{"formula": "RbLi2LaCl6", "sg": "R-3, #148", "xc": "r2SCAN", "V/N [Å³ per atom]": 30.8}